r²SCAN+D3(BJ) gives monoclinic NbOCl2Br in C2/m, monoclinic (at 8 gigapascals) a longest distance from O to its first shell of neighbours of 1.889 Å and a change in volume of -19.41 %.